| Compound | Symmetry | Functional | Remark | Result |
|---|---|---|---|---|
| yttrium bismuth vanadium oxide (YBiV2O8) | I-4m2, no. 119 | PBEsol | - | volume of the unit cell 328.9 Å³; number of formula units Z 2 |
| Y2Pd3Al intermetallic | P63/mmc, no. 194 | r2SCAN | - | volume of the unit cell 224.3 Å³; number of atoms in the cell 12 |
| Ge9C7 | P3m1 | r2SCAN+rVV10 | - | volume of the unit cell (16 atoms) 218.7 Å³ |
| rhenium ruthenium zinc phosphide (Re2RuZn2P3) | Pm, no. 6 | r2SCAN+rVV10 | - | volume of the unit cell (Z = 10) 1141 Å³; volume per atom 14.26 Å³ |
| MgZnIn4Si2N8 | Amm2, no. 38 | r2SCAN | - | volume of the unit cell (32 atoms) 411.5 Å³; volume per atom 12.86 Å³ |
| cubic Laves phase NdPt2 | - | PBE | - | volume of the unit cell 475.7 Å³; number of formula units Z 8 |
| Cd5Cu intermetallic | P-3m1, no. 164 | PET-MAD-S 1.6 (machine-learned potential) | - | volume of the unit cell (6 atoms) 117.8 Å³; volume per atom 19.63 Å³ |
| TaRh4Al5 | P4/mmm | PET-OMAD-S (machine-learned potential) | - | volume of the unit cell 137.4 Å³; number of atoms in the cell 10; volume per atom 13.74 Å³ |
| PdCu3 intermetallic | I4/mmm, no. 139 | PBEsol | - | volume of the unit cell (8 atoms) 97.63 Å³ |
| Ba8Sb4OH2 | I4/mmm | vdW-DF | - | volume of the unit cell (Z = 2) 1087 Å³; volume per atom 36.23 Å³ |
| Y4SeS3 | Pm-3m, no. 221 | r2SCAN | - | volume of the unit cell 174.6 Å³; number of formula units Z 1 |
| niobium dioxide | Immm, no. 71 | r2SCAN+D4 | - | volume of the unit cell 475.6 Å³; number of atoms in the cell 36 |
| ZnSiCO | R3m, no. 160 | r2SCAN | - | volume of the unit cell (hexagonal axes, 12 atoms) 130.0 Å³ |
| Ti3Ga intermetallic | Pm-3n, no. 223 | PBEsol | - | volume of the unit cell 125.5 Å³; number of atoms in the cell 8; volume per atom 15.69 Å³ |
| lanthanum cobalt arsenide (LaCoAs) | I41md, no. 109 | r2SCAN | doubtful: a missing or small moment may come from starting with too little spin, or none | volume of the unit cell 243.8 Å³; number of formula units Z 4 |
| NaCaMgCo2Ge2 | P4/nmm, no. 129 | r2SCAN+rVV10 | - | volume of the unit cell (Z = 2) 281.8 Å³; volume per atom 20.13 Å³ |
| Cu3In intermetallic | Fm-3m, no. 225 | HSE06 | - | volume of the unit cell (16 atoms) 229.4 Å³; volume per atom 14.34 Å³ |
| Co4Mn3Ge6 | Cmm2 | PBE | - | volume of the unit cell 347.4 Å³; number of formula units Z 2 |
| rock-salt aluminum arsenide | - | GFN1-xTB (tight binding) | - | volume of the unit cell 132.5 Å³; number of atoms in the cell 8; volume per atom 16.56 Å³ |
| InGa3N4 | R3m | SevenNet-0 (machine-learned potential) | - | volume of the unit cell (hexagonal axes) 306.5 Å³; number of atoms in the cell 24 |
| La2TiN2Se2 | I4/mmm, no. 139 | PET-OMat-S+D3(BJ) (machine-learned potential) | - | volume of the unit cell (Z = 2) 255.5 Å³ |
| LaLuO3 | P3m1 | PET-OMat-S (machine-learned potential) | - | volume of the unit cell 73.51 Å³; number of atoms in the cell 5 |
| Ga3AlP3Sb | Amm2, no. 38 | r2SCAN+D3(BJ) | - | volume of the unit cell 353.2 Å³; number of formula units Z 2; volume per atom 22.07 Å³ |
| lutetium | P63/mmc, no. 194 | MACE-MPA-0 (machine-learned potential) | - | volume of the unit cell (2 atoms) 58.11 Å³ |
| yttrium scandium aluminum nitride (YSc2AlN4) | Pmmm, no. 47 | PET-OMAD-S (machine-learned potential) | - | volume of the unit cell 90.34 Å³; number of formula units Z 1; volume per atom 11.29 Å³ |
| cesium indium iodide (CsIn4I5) | R-3m, no. 166 | HSE06 | - | volume of the unit cell (hexagonal axes) 1393 Å³; number of formula units Z 3 |
| Mn2GeO6 | P42/mnm, no. 136 | HSE06 | - | volume of the unit cell (Z = 2) 165.1 Å³; volume per atom 9.170 Å³ |
| Na2PH | I4mm | LDA | - | volume of the unit cell 151.0 Å³; number of atoms in the cell 8 |
| Ba4Sr3CaTe8 | R-3m | PBEsol | - | volume of the unit cell (hexagonal axes) 1839 Å³; number of formula units Z 3 |
| copper bismuth oxide (CuBiO3) | R-3c, no. 167 | PBE+D3(BJ) | - | volume of the unit cell (hexagonal axes, 30 atoms) 406.6 Å³ |
| chromium iridium selenide (Cr2IrSe5) | P2/c, no. 13 | r2SCAN+rVV10 | - | volume of the unit cell 321.4 Å³; number of atoms in the cell 16 |
| C16H6S6 | C2/c, no. 15 | r2SCAN+D3(BJ) | - | volume of the unit cell (Z = 4) 1406 Å³ |